| Compound | Space group | Functional | Result |
|---|---|---|---|
| monoclinic Ga$_3$InP$_2$As$_2$ | Pm, No. 6 | PBEsol | unit cell volume (8 atoms) 180.9 Å³ |
| ZrSnN2Cl2 | Pmm2 | LDA | unit cell volume (Z = 1) 110.9 Å³ |
| cubic Pb$_4$IrCo$_3$Nb$_4$ | P$\bar{4}$3m, No. 215 | MS2 | unit cell volume 222.7 Å³; number of atoms in the cell 12; volume per atom 18.56 Å³ |
| monoclinic B$_2$S$_3$ | Cc, No. 9 | r2SCAN | cell volume V (20 atoms) 285.0 Å³ |
| monoclinic Sn$_4$S$_7$Se | Cm, No. 8 | r²SCAN+D3(BJ) | volume of the conventional unit cell 565.1 Å³; number of formula units Z 2 |
| Sc2InN3 | C2/m | PBE | unit cell volume 289.0 Å³; number of formula units Z 4 |
| tetragonal In$_2$Pd$_8$Se | P4/mmm, No. 123 | LDA | volume of the unit cell (Z = 1) 170.8 Å³; volume per atom 15.53 Å³ |
| orthorhombic InMg$_2$PN$_4$ | Pmn2$_1$, No. 31 | r2SCAN | unit cell volume (16 atoms) 190.0 Å³ |